DFT (r2SCAN) gives Mn₂CoSi [I4/mmm] (remark: doubtful) a mean density of states in a window of roughly ±0.2 eV centred on EF of 0.314 states/eV per atom, a spin polarization around the Fermi energy of 97.46 %, a maximum spin magnetic moment on a single atom of 3.417 μB and an orbital magnetic moment of the most magnetic element of 0.021 μB.
DFT (r2SCAN) gives CuZn₇ [Fm3̄m] a mean atomic volume of 13.7 Å³ per atom.
DFT (r2SCAN) gives IrSi/Si(111), with segregated B an areal energy density of the interface of 1.12 J m⁻².
DFT (r2SCAN) gives Li₂La₃CmSb₂O₁₂ [P1] a net magnetic moment of 7 μB per formula unit and a net magnetization of 0.32 T.
r²SCAN+U gives Y2FeO5 [Pnma] a net magnetization of 0.44 T and an electron spin polarisation at εF of 100 %.
DFT (r2SCAN) gives RhPtSb₂ [P3̄m1] a stiffness coefficient c11 of 202 GPa, a stiffness coefficient c12 of 132 GPa, a stiffness coefficient c13 of 102 GPa, a stiffness coefficient c33 of 261 GPa, a stiffness coefficient c44 of 49.0 GPa and a stiffness coefficient c14 of 2.1 GPa.
r²SCAN+U gives Ca₃YMn₃O₃(BO₃)₄ [Pm] an average Bader volume of Ca of 11.9 Å³, an average Bader volume of Y of 12.6 Å³, an average Bader volume of Mn of 7.8 Å³, an average Bader volume of B of 1.6 Å³ and an average Bader volume of O of 13.9 Å³.
DFT (r2SCAN) predicts that CuNiSbS₄ [Imma] has an occupation n_5p per Sb atom of 2.4, an occupation n_3p per S atom of 4.7 and a sulfur 3p band centre (filled states only, valence band top at zero) of -3.65 eV.